When intermetallic AuNi$_{2}$Zn (space group I-4m2) (fixed AuCu$_{2}$Zn cell) is calculated with PBEsol+DMFT, the electronic specific heat coefficient C$_{el}$/T is 18.368 mJ/(mol K²). When the titanium telluride Ti$_{3}$Te (space group Pm-3n) is calculated with PBEsol+DMFT, the electronic specific heat coefficient C$_{el}$/T is 19.224 mJ/(mol K²). We ran PBEsol+DMFT on intermetallic NbAu$_{2}$Co (space group P4/mmm) (fixed NbIr$_{2}$Co cell) and found that its electronic specific heat coefficient C$_{el}$/T is 21.984 mJ/(mol K²). When SrRuPF (space group P4/nmm) is calculated with PBEsol+DMFT, the electronic specific heat coefficient C$_{el}$/T is 3.328 mJ/(mol K²). When intermetallic Ir$_{4}$Co (space group I4/m) is calculated with PBEsol+DMFT, the electronic specific heat coefficient C$_{el}$/T is 19.050 mJ/(mol K²). We ran PBEsol+DMFT on Ti2In2AgAl3 (space group Pmmm) and found that its electronic specific heat coefficient C$_{el}$/T is 8.664 mJ/(mol K²). When intermetallic Mo$_{5}$Sn (space group Cmmm) is calculated with PBEsol+DMFT, the electronic specific heat coefficient C$_{el}$/T is 15.450 mJ/(mol K²). When Ca$_{2}$Co$_{4}$B$_{4}$ON (space group Cmmm) ([100] axis strained uniaxially by -2.4%) is calculated with PBEsol+DMFT, the electronic specific heat coefficient C$_{el}$/T is 19.25 mJ/(mol K²). When WVS4 (space group Pmma) is calculated with PBEsol+DMFT, the electronic specific heat coefficient C$_{el}$/T is 7.722 mJ/(mol K²). We ran PBEsol+DMFT on ZnNi5 (space group Cmmm) (-3% uniaxial strain along [100]) and found that its electronic specific heat coefficient C$_{el}$/T is 61.38 mJ/(mol K²). When Ta2MoFe (space group P4/mmm) is calculated with PBEsol+DMFT, the electronic specific heat coefficient C$_{el}$/T is 9.624 mJ/(mol K²). When intermetallic CoPt$_{6}$In (space group P4/mmm) ((001) biaxial strain, ε = -0.5%) is calculated with PBEsol+DMFT (remark: not the ground state), the electronic specific heat coefficient C$_{el}$/T is 53.888 mJ/(mol K²). When intermetallic CrCuAl (space group P4/nmm) is calculated with PBEsol+DMFT, the electronic specific heat coefficient C$_{el}$/T is 3.129 mJ/(mol K²). We ran PBEsol+DMFT on Y4PdAu2Zn (space group R-3m) and found that its electronic specific heat coefficient C$_{el}$/T is 9.304 mJ/(mol K²). We ran PBEsol+DMFT on intermetallic ScNi$_{4}$Cu (space group F-43m) and found that its electronic specific heat coefficient C$_{el}$/T is 29.994 mJ/(mol K²). We ran PBEsol+DMFT on Ru3Rh2Co2 (space group R-3m) and found that its electronic specific heat coefficient C$_{el}$/T is 41.307 mJ/(mol K²). When the titanium cobalt phosphide TiCo$_{2}$P$_{2}$ (space group P-3m1) is calculated with PBEsol+DMFT, the electronic specific heat coefficient C$_{el}$/T is 12.885 mJ/(mol K²). We ran PBEsol+DMFT on the scandium niobium phosphide ScNbP$_{2}$ (space group R-3m) and found that its electronic specific heat coefficient C$_{el}$/T is 4.120 mJ/(mol K²). We ran PBEsol+DMFT on intermetallic CrMnAl(100) (space group I4mm) (film thickness 5.7 Å) and found that its electronic specific heat coefficient C$_{el}$/T is 13.950 mJ/(mol K²). When ZrTiAs (space group I4/mmm) is calculated with PBEsol+DMFT, the electronic specific heat coefficient C$_{el}$/T is 4.404 mJ/(mol K²). We ran PBEsol+DMFT on intermetallic Sc$_{7}$Ti (space group P-6m2) and found that its electronic specific heat coefficient C$_{el}$/T is 46.952 mJ/(mol K²). When a (110)-oriented slab of intermetallic MgCo$_{3}$Al$_{2}$ (~8 Å thick, outermost Al replaced by Ga) is calculated with PBEsol+DMFT, the electronic specific heat coefficient C$_{el}$/T is 40.164 mJ/(mol K²). When intermetallic TaNi$_{2}$Al$_{3}$ (space group P4/mmm) is calculated with PBEsol+DMFT, the electronic specific heat coefficient C$_{el}$/T is 5.232 mJ/(mol K²). We ran PBEsol+DMFT on intermetallic HfMn$_{2}$Co$_{2}$Zn (space group Imm2) (m/n superlattice, m = 1, n = 1) (remark: not the ground state) and found that its electronic specific heat coefficient C$_{el}$/T is 63.30 mJ/(mol K²). We ran PBEsol+DMFT on intermetallic Hf$_{3}$FeRh$_{2}$ (space group P4/mmm) and found that its electronic specific heat coefficient C$_{el}$/T is 21.126 mJ/(mol K²). We ran PBEsol+DMFT on the vanadium nickel selenide VNi$_{3}$Se$_{4}$ (space group Imm2) and found that its electronic specific heat coefficient C$_{el}$/T is 36.136 mJ/(mol K²). When Fe$_{5}$BSi$_{2}$ (space group I4/mcm) is calculated with PBEsol+DMFT, the electronic specific heat coefficient C$_{el}$/T is 64.592 mJ/(mol K²). We ran PBEsol+DMFT on the (10-10) surface of CoPdSb2 (space group P-3m1) (10.3 Å film) and found that its electronic specific heat coefficient C$_{el}$/T is 5.308 mJ/(mol K²). We ran PBEsol+DMFT on the nickel copper telluride NiCuTe (space group F-43m) and found that its electronic specific heat coefficient C$_{el}$/T is 4.191 mJ/(mol K²). We ran PBEsol+DMFT on intermetallic AgNi$_{3}$Al$_{4}$ (space group Cmmm) and found that its electronic specific heat coefficient C$_{el}$/T is 6.976 mJ/(mol K²). When intermetallic ZrAuNi$_{4}$ (space group F-43m) is calculated with PBEsol+DMFT, the electronic specific heat coefficient C$_{el}$/T is 14.010 mJ/(mol K²). We ran PBEsol+DMFT on a (110)-oriented slab of intermetallic HfTiCu (roughly 11 angstroms thick) and found that its electronic specific heat coefficient C$_{el}$/T is 11.172 mJ/(mol K²).